formula & space group & method & remark & net moment [μB/formula unit] \\
\hline
LiCuFe4O8 & P43212 & r2SCAN+U & - & 2.00 \\
Ge(SeO3)2 & Pa-3, cubic & r2SCAN+D4 & - & 0.00 \\
FeCo6Ni2 & Immm & PBEsol & doubtful: two programs disagree under PBEsol; another spin order may be lower & 13.38 \\
Sr2PtCo3 & R-3m, rhombohedral & r2SCAN & another spin order may be lower & 4.34 \\
YMn2B6 & Immm & r2SCAN & - & 0.00 \\
Rb4KBa & P4/mmm & r2SCAN & - & 0.00 \\
CoSb2O3Br2 & P-1, triclinic & r2SCAN+U+rVV10 & - & 0.00 \\
cubic V4GaS8 & - & PBEsol & - & 4.29 \\